Computed values

| compound | symmetry | theory | result |
|---|---|---|---|
| rubidium fluosilicate | Fm-3m | SevenNet-l3i5 (machine-learned potential) | cell volume 635.3 Å³; number of atoms in the cell 36 |
| CaCdC2O6 | R-3 | MACE-MPA-0 (machine-learned potential) | conventional cell volume (hexagonal axes, Z = 3) 370.8 Å³ |
| LiFeSiO4 | Pnma | HSE | cell volume 277.2 Å³; number of formula units Z 4 |
| Li2GaB2 | R-3m | r2SCAN+rVV10 | volume of the unit cell (hexagonal axes) 182.4 Å³; number of formula units Z 3; volume per atom 12.16 Å³ |
| Ta5Pt3 | Cmmm | HSE03 | volume of the conventional unit cell 267.6 Å³; number of atoms in the cell 16 |
| ZrGeSiO6 | P2 | SevenNet-l3i5 (machine-learned potential) | unit cell volume (9 atoms) 168.5 Å³ |
| AgCuCl2 | R-3m | GGA-PBE | unit-cell volume (hexagonal axes, Z = 3) 231.6 Å³ |
| Ag4CuNiSn2 | Pmm2 | r²SCAN | unit-cell volume 135.7 Å³; number of atoms in the cell 8 |
| TaNbC2 | P-6m2 | GGA-PBE | volume of the conventional unit cell 52.65 Å³; number of atoms in the cell 4 |
| B2AsSb | P-4m2 | GGA-PBE | volume of the unit cell 64.86 Å³; number of formula units Z 1 |
| CaMgZnSi2 | I-4m2 | r²SCAN | unit cell volume 194.9 Å³; number of formula units Z 2; volume per atom 19.49 Å³ |
| TaVO5 | P21/m | PET-MAD-S 1.6 (machine-learned potential) | volume of the unit cell (Z = 2) 180.6 Å³ |
| ZrRuPtSi2 | I-4m2 | PET-OMat-S (machine-learned potential) | cell volume V (Z = 2) 158.4 Å³ |
| cristobalite-like boron phosphate | - | PET-OMAD-S (machine-learned potential) | volume of the conventional unit cell 128.5 Å³; number of formula units Z 2 |
| Sc2W7In | P4/nmm | GGA-PBE | volume of the conventional unit cell (Z = 2) 359.4 Å³ |
| potassium tetraperoxoniobate | I-42m | r²SCAN | volume of the unit cell 359.8 Å³; number of formula units Z 2 |